Simulation summary

fct PtCo; r2SCAN+DMFT at 600 K with a fixed double counting; daylight transmittance of a metal's 10 nm film by DMFT: 17 %; paramagnet's gap in DMFT's optics: 0.0 eV; weight of the conductivity under 0.5 eV by DMFT, as a share of the bands': 66 %; absorption coefficient at 5000 nm by DMFT: 54.0 per μm; reflectance at 5000 nm by DMFT: 93 %; solar absorptance of a flat surface by DMFT: 24.6 % [expt.: PtCo (phase not stated): band gap = 0 eV (metallic, no gap)]
Al$_3$Fe$_{14}$Dy$_2$ (R$\bar{3}$m); r2SCAN+DMFT at 600 K with a fixed double counting (remark: 4f levels left out); daylight transmittance of a metal's 10 nm film by DMFT: 22 %; paramagnet's gap in DMFT's optics: 0.0 eV; weight of the conductivity under 0.5 eV by DMFT, as a share of the bands': 90 %; absorption coefficient at 5000 nm by DMFT: 25.8 per μm; reflectance at 5000 nm by DMFT: 82 %; solar absorptance of a flat surface by DMFT: 35.2 %